Formula  Symmetry  Case  Method  Remark  Calculated band gap [eV]
RbLi2H3 (11-20)  P-3m1, No. 164  d_slab = 5.0 Å  HSE06  doubtful: the cells may differ in a second way, such as a distortion that only some of them made, so their differences needn't come from the stated change  3.66